Simulation summary

With r2SCAN meta-GGA, we obtain for hexagonal Y3Ir9Sn3Si2 in P-62m an ε″ (interband, 0.5 eV) of 85, an ε″ (interband, 0.75 eV) of 50, an ε″ (interband, 1 eV) of 34, an ε″ (interband, 1.25 eV) of 24, an ε″ (interband, 1.5 eV) of 21 and an ε″ (interband, 2 eV) of 16. With r2SCAN meta-GGA, we obtain for hexagonal Pd6In2Te in P-62m a mean Pd Bader volume of 17.7 Å³, a mean In Bader volume of 15.8 Å³ and a mean Te Bader volume of 18.3 Å³. With HSE06 hybrid DFT, we obtain for hexagonal SnSeTe in P6_3mc a calculated band gap Eg of 0.0 eV. Calculations on interstitial H in Ba2HfTiO6 in P4mm (in the growth that favours it most) with r²SCAN with HSE06 band edges (remark: further charges may be stable) yield a formation energy at the VBM for charge state +1 of -1.46 eV, a formation energy at the VBM for charge state 0 of 2.00 eV and a formation energy at the VBM for charge state -1 of 6.76 eV. Calculations on orthorhombic Ni5Si3 in Cmmm with r2SCAN meta-GGA yield a bulk modulus B of 222 GPa. Calculations on C12H14CdCl2N2 in P21/c with r²SCAN+rVV10 yield a bulk modulus B of 14 GPa. With r²SCANh, we obtain for monoclinic Li2SnSe3 in Cc a calculated smallest direct gap of 2.26 eV, a calculated SOC-corrected band gap of 2.19 eV, a density of 3.99 g/cm^3 and an energy relative to competing phases of -20 meV/atom. Experiment gives Li2SnSe3 (monoclinic) a density of 4.078 g/cm³ (single crystal, calculated from X-ray cell). With r²SCAN+rVV10 with HSE06 band edges, we obtain for trigonal CaZn2P2(10-11) grown on tetragonal BaTiO3(100) a VBO (CaZn2P2 − BaTiO3) of 3.22 eV and a CBO (CaZn2P2 − BaTiO3) of 1.43 eV. Calculations on TiSi2(010) [Cmcm] deposited on cubic TiW(100) [bcc (100)] with r²SCAN+rVV10 yield a W_sep of 4.13 J/m² and a minimum interfacial distance of 2.46 Å. With r2SCAN meta-GGA, we obtain for La12Pd5Sn in Immm a (ρλ)_max (worst transport axis) of 30.4 ×10⁻¹⁶ Ω m². Calculations on CaMg14Si in Amm2 with r2SCAN meta-GGA yield a bandwidth of hyperbolic dispersion of 0.00 eV and a mean imaginary dielectric constant ε₂ due to interband transitions at wavelengths of 800 to 2500 nm of 77. With r²SCAN+D3, we obtain for α-Ti2O3 an elastic stiffness constant C33 of 324 GPa, an elastic stiffness constant C44 of 114 GPa and an elastic stiffness constant C66 of 99.4 GPa. With r²SCAN+U, we obtain for a substitutionally disordered alloy of Ni2Si0.375Ge0.625O4 in Fd-3m a formation energy of -1.8 eV/atom. Calculations on trigonal LaY2Sb3 in P-3m1 with r²SCAN+rVV10 yield an ε″ (interband, 0.5 eV) of 0.90, an ε″ (interband, 0.75 eV) of 3.2, an ε″ (interband, 1 eV) of 12, an ε″ (interband, 1.25 eV) of 15, an ε″ (interband, 1.5 eV) of 13 and an ε″ (interband, 2 eV) of 11. Calculations on tetragonal Zr2PdSb3 in P-4m2 (+3% biaxial strain in the (001) plane, other dimensions held) with HSE06 hybrid DFT yield a softest optical mode frequency at q = 0 (negative if unstable) of 44.98 cm-1. With a dielectric-dependent hybrid + spin-orbit coupling, we obtain for the SrTiO3/K0.5Na0.5Nb0.5Sb0.5O3 heterojunction (substrate: SrTiO3(001)) a VBO (SrTiO3 − K0.5Na0.5Nb0.5Sb0.5O3) of 0.763 eV, a calculated bandgap of SrTiO3 of 3.447 eV and a calculated bandgap of K0.5Na0.5Nb0.5Sb0.5O3 of 4.912 eV. Calculations on trigonal CaMn8S16 in P-3m1 with r²SCAN+rVV10 yield a formation energy of -0.9 eV/atom. Calculations on Ge as a dilute alloying solute in χ-WCo3 with r2SCAN meta-GGA (remark: it replaces Co; with a chemical potential of 0.0 eV for the replaced atom) yield a solution energy referenced to the solute's elemental chemical potential of 0.15 eV. With r²SCAN+rVV10 with HSE06 band edges, we obtain for a cadmium vacancy (V_{Cd}) in orthorhombic Cu2CdSiTe2Se2 in Fmm2 (in the growth that favours it most) a formation energy at the VBM for charge state 0 of 1.47 eV, a formation energy at the VBM for charge state -1 of 1.51 eV and a formation energy at the VBM for charge state -2 of 1.69 eV. Calculations on Cu3Au4Zn2 in C2/m with r2SCAN meta-GGA yield a mean Cu Bader volume of 11.6 Å³, a mean Au Bader volume of 18.7 Å³ and a mean Zn Bader volume of 11.2 Å³. With r2SCAN meta-GGA, we obtain for rhombohedral La3Ni8Sn in R3m a La-5d N(EF) per eV per La atom of 0.48, a La-4f N(EF) per eV per La atom of 0.073, a Ni-3d N(EF) per eV per Ni atom of 0.62, a Sn-5s N(EF) per eV per Sn atom of 0.039 and a Sn-5p N(EF) per eV per Sn atom of 0.75. With r²SCAN+U, we obtain for triclinic CaCo3V4O12 in P1 a mean Ca Bader volume of 10.9 Å³, a mean Co Bader volume of 9.5 Å³, a mean V Bader volume of 6.7 Å³ and a mean O Bader volume of 11.0 Å³. With r²SCAN+rVV10, we obtain for triclinic C14H12N2O8 in P-1 a valence-band hole effective mass at an angle of 13° to c of 13 mₑ and a mh* (22° from a*) of 23 mₑ. With r²SCAN+rVV10, we obtain for Cd2Sn2AsP3 in C2 a formation energy of -0.2 eV/atom. With r²SCAN+rVV10 and r²SCAN, we obtain for Ba2HfTe2S2 in I4/mmm a Frohlich constant for electrons of 1.30, a conduction-band polaron binding energy of 33 meV, a polaron-renormalized electron effective mass of 0.45 mₑ, a Fröhlich electron-phonon coupling parameter for holes of 1.31, a polaronic binding energy of a hole of 35 meV and a m_pol (holes) of 0.46 mₑ. Calculations on Co on Nd's site in NdBi2O4I in P4/mmm with r²SCAN with HSE06 band edges (remark: further charges may be stable) yield a zero-phonon energy for electron capture at a centre of charge 0 of 1.26 eV, a Franck–Condon shift for electron capture at charge 0 of 0.70 eV, a mean phonon energy Eph for capture of an electron by the 0 charge state of 48 meV, a lower limit on the Huang–Rhys factor for electron capture by a center of charge 0 of 14.6, a classical NMP barrier (e⁻ capture, initial charge state 0) of 0.11 eV and an emission peak energy for radiative electron capture in charge state 0 of 0.56 eV. With rVV10, we obtain for tetragonal HfPtNiZn in I-4m2 a density of states within about 0.4 eV of the Fermi energy of 0.502 states/eV per atom. Calculations on the silicon–aluminum complex (Si_{Ge}–Al_{Ge}) in rutile GeO2 in P4_2/mnm with HSE06 hybrid DFT (remark: shallow levels aren't counted) yield a most positive stable charge state of 0 e and a lower limit of the stable charge-state range of -1 e. Calculations on rhombohedral SrFeSiP3O12 in R3c (temperature: 300, mass of: Sr, mass: 40.1) with Boltzmann equation in PET-OMat, on a structure that the potential relaxed and DFT didn't, with Sr's mass set to 40.1 yield a MLIP-BTE ⟨κl⟩ at room temperature with one element assigned a different mass of 1.43 W/(m·K) and an average phonon linewidth-to-frequency ratio at room temperature from the Boltzmann transport equation using a machine-learned potential with the mass of one element altered of 6.56 %. Calculations on rhombohedral Cd2VCl6 in R-3 with r²SCAN+U+rVV10 yield an electron band mass of 0.49 mₑ. With vdW-DF3-opt2, we obtain for monoclinic TiNb3S8 in C2/m a density of states within about 0.4 eV of the Fermi energy of 0.505 states/eV per atom. With r2SCAN meta-GGA, we obtain for MgCu4Sn-type NdMgNi4 a mean Nd Bader volume of 18.1 Å³, a mean Mg Bader volume of 6.1 Å³ and a mean Ni Bader volume of 15.7 Å³.